Simulation summary

Compound; Symmetry; Theory; Cell volume V [Å³]; Number of formula units Z; Volume per atom [Å³]
Ni3O4; C2/m; r2SCAN meta-GGA; 139.0; 2; 9.930